Computed values

With HSE06, we obtain for the point defect V_Si in Ba2SiSe4 (P2_1/m, No. 11) a (2−/4−) defect level above the top of the valence band of 2.39 eV and a (2−/4−) defect level below the bottom of the conduction band of 0.86 eV.
Calculations on Mg6NiTe2 (P-62m, No. 189) with r2SCAN+rVV10 yield a ρ of 3.86 g/cm³, a formation energy ΔEcp relative to the most competing phases of 118 meV/atom, an E_coh of 2.69 eV per atom and a Fermi-level density of states of 0.38 per eV per atom.